DFT results

DFT (r2SCAN) predicts that Ag1 O7 P2 Sc1 (space group C2) has a vibrational Helmholtz energy A_vib at 50 K of 88 meV/atom, a vibrational Helmholtz energy A_vib at 100 K of 86 meV/atom, a vibrational Helmholtz energy A_vib at 200 K of 77 meV/atom, a vibrational Helmholtz energy A_vib at 298 K of 61 meV/atom, a vibrational Helmholtz energy A_vib at 600 K of -19 meV/atom and a vibrational Helmholtz energy A_vib at 1000 K of -177 meV/atom.

DFT (r2SCAN) predicts that D019 MgCd3 has a width of the photon-energy range with hyperbolic dispersion of 0.00 eV and a mean ε2 over 800–2500 nm (interband only, no Drude term) of 88.

r²SCAN+rVV10 gives ScCl4 (space group C2/m) a volume per atom of 30 Å³ per atom.

r²SCAN+D4 gives C8H6Se2 (space group P21/c) (on the lattice of C8H6S2) (remark: doubtful) an electron band mass of 1.93 m₀.

DFT (r2SCAN) gives Pd4 Sr5 (space group C2/m) a magnetization of 0.013 T and a spin polarization at the Fermi level of -33 %.

DFT (r2SCAN) predicts that Zr2Nb2Au (space group I4/mmm) has an avg. Bader charge (Zr) of 1.13 e, an avg. Bader charge (Nb) of -0.33 e and an avg. Bader charge (Au) of -1.61 e.

r²SCAN+U shifted to the HSE06 gap gives Mo1 O9 S3 (space group Cc) a calculated absorption threshold measured from the band-gap energy of 0.47 eV, a direct-transition absorption onset at α = 10 × 10⁴ cm⁻¹ of 3.16 eV, an α_direct at λ = 589 nm of 0.00 per μm and an ideal solar conversion efficiency of a 0.5 micron thick PV cell without phonon-assisted absorption of 10.3 %.

DFT (r2SCAN) gives N1 Zn3 Zr3 (space group Fd-3m) a r²SCAN adhesion energy per unit area on ruthenium (0001) of 3.98 J/m².

r²SCAN+U predicts that Co1 F6 Mo1 (space group R-3) has a NV (300 K) of 2.6e+20 per cm³, an E(VB) − E(VB−1) in the spin channel of the valence-band maximum of 0.00 eV and a magnitude of the VBM offset between spin channels of 1.61 eV.

DFT (r2SCAN) gives Ca5 Ga2 N4 (space group Cmce) an average linear thermal expansivity at room temperature of 10.8 ppm/°C, a mean CLTE, 300 K to 1000 K of 12.1 ppm/°C, a direction-averaged linear thermal expansivity at room temperature from a full quasi-harmonic calculation of 11.2 ppm/°C, a thermodynamic Gruneisen parameter (300 K) of 1.16, an isochoric temperature derivative of pressure at room temperature of 2.4 MPa/K and a ZPE-induced relative change in equilibrium volume of 0.74 % of volume.

DFT (LDA) predicts that D03-ordered Fe3Al ((111) in-plane biaxial strain of +2%) has a μ_orb of the most magnetic element of 0.043 μ_B, an E_strain of 4.013 meV/atom and a direction-averaged in-plane stress σip (positive for tension) of 5.672 GPa.

r²SCAN+rVV10 gives Al2TeS4 (space group I4/m) (temperature: 300) a lattice contribution to the thermal conductivity at room temperature, maximized over direction (Boltzmann equation, r2SCAN functional) of 9.57 W/m·K, an average lattice thermal conductivity κL at room temperature without isotope scattering (Boltzmann transport equation, r2SCAN) of 7.64 W/m·K, a fractional four-phonon contribution to the inverse lifetime of heat-carrying phonons at room temperature from Boltzmann transport theory at the r2SCAN level of 6.4 %, a phonon MFP at 50% of cumulative κL at room temperature from the Boltzmann transport equation with r2SCAN of 70.7 nm, a κph,a (300 K, r2SCAN BTE) of 6.44 W/m·K and a b-axis lattice thermal conductivity at room temperature from the Boltzmann transport equation with r2SCAN of 6.44 W/m·K.

DFT (r2SCAN) predicts that melilite-type Er2Be2GeO7 (remark: 4f levels left out) has a calculated minimum direct band gap of 5.27 eV.

DFT (r2SCAN) predicts that Ca1 Mg6 Zn2 (space group P4/mmm) (remark: metallic, and in good metals electrons carry most of the heat) has a B/G ratio of 2.53, a longitudinal sound velocity of 4.93 km/s, a transverse wave speed cT of 2.51 km/s, an average sound speed v_avg of 2.81 km/s, a characteristic Debye temperature Θ of 297 K and a minimum lattice thermal conductivity κ_min of 0.69 W/m·K.

r²SCAN+rVV10 gives bilayer LaSe3 (remark: this method failed a lab check: work of separation) an ideal work of separation of 0.346 J/m².

DFT (r2SCAN) gives Ti2Si (space group P63/mmc) a volume per atom of 15 Å³ per atom.

r²SCAN+rVV10 gives Pb6S5 (space group C2/m) a shear modulus μ of 19.3 GPa, an elastic modulus (E) of 51.1 GPa, a ν of 0.32, a theoretical density of 7.78 g/cc, a bulk modulus B of 47.9 GPa and a universal anisotropy index (5G_V/GR + KV/KR − 6) of 6.8.

DFT (r2SCAN) gives Al6 Ga2 La1 (space group P4/mmm) a plasma frequency ωp of 5.96 eV, a root-mean-square Fermi velocity of 7.59 ×10⁵ m/s, a figure of merit ρ0λ of 11.4 ×10⁻¹⁶ Ω m², a smallest intraband plasma frequency of 4.67 eV, a ħω_p (max) of 6.52 eV and a product of resistivity and electron mean free path along the most favourable axis of 10.1 ×10⁻¹⁶ Ω m².

hybrid DFT (HSE06) predicts that B2 Be2 O5 (space group Ima2) has a calculated minimum direct band gap of 7.45 eV.

DFT (r2SCAN) gives Au6 Pt1 Sc2 (space group C2/m) an imaginary dielectric function ε2 (interband only) at 3 eV of 14 and an imaginary dielectric function ε2 (interband only) at 5 eV of 8.1.

hybrid DFT (HSE06) gives Cl8 Pb3 Ra1 (space group Pm-3m) a calculated minimum direct band gap of 4.77 eV, a calculated band gap in the presence of spin-orbit coupling of 3.73 eV and a calculated min. direct gap (incl. SOC) of 4.19 eV.

r²SCAN + spin-orbit coupling predicts that SrAg2F8 (space group I422) has a σ/τ at zero doping and T = 900 K of 5.2e-05 ×10¹⁸ per Ω m s.

HSE06 + spin-orbit coupling gives free holes in Cd1 Cl3 K1 (space group Pnma) a (PF/τ)_max (300 K) of 18 ×10¹⁰ W/(m K² s), a (PF/τ)_max (600 K) of 25 ×10¹⁰ W/(m K² s) and a (PF/τ)_max (900 K) of 27 ×10¹⁰ W/(m K² s).

hybrid DFT (HSE06) gives interstitial Zr diffusion in rutile GeO2 (+4 charge state) (remark: In r2SCAN a form with the displaced host atom further from the guest, or the host further rearranged, lies up to 0.6 eV below the lowest compact form) a migration barrier for 3D percolation of 2.03 eV.

r²SCAN with HSE06 band edges predicts that Sm on Na's site in Na2CuH3 (space group Cmce) (site 8f at 0 0.05 0.15, in equilibrium with the phases into which the crystal would decompose) has a formation energy with the Fermi level at midgap of 2.17 eV.

r²SCAN+rVV10 predicts that K2 Po5 (space group C2/m) has a lightness in the CIE L*a*b* color space of 74, a redness (a*) of 0.00, a colour coordinate b* of -2 and a CIELAB chroma C* of 2.

DFT (r2SCAN) gives Cu1 Pd5 Se8 (space group F-43m) a ħω_p (intraband, unscreened) of 2.47 eV, a lowest volume plasmon energy Ep of 18.71 eV, a localized surface plasmon resonance quality factor −ε1/ε2 at 633 nm of 0.21, a solar absorptance of an opaque sample of 43 %, a VLT (10 nm film) of 25 % and a mean ε2 over 800–2500 nm (interband only, no Drude term) of 31.

r²SCAN+rVV10 gives LiCe2Br6 (space group C2/m) an exfoliation energy of 12.7 meV/Å^2, an exfoliation energy E_exf of 63 meV/atom, a single-layer ionization energy (IE) of 4.00 eV and a monolayer EA of 3.83 eV.

DFT (r2SCAN) predicts that the C2 Nb2 Zr1(01-18) surface (space group R-3m) has a work function φ of 3.5 eV.

r²SCAN+rVV10 gives Hg1 Sn1 Te4 Tl2 (space group I-42m) an electron band mass of 0.16 m₀.

DFT (r2SCAN) gives S2 Sc5 Si2 (space group Cmce) a volume per atom of 18 Å³ per atom.

hybrid DFT (HSE06) predicts that the Pb_{Si} defect in a-Si0.4N0.4O0.2 (⟨…⟩ over sites) (remark: this method failed its lab check in oxides; a learned potential made the glass) has a defect U_eff, charge state -1 of -0.28 eV.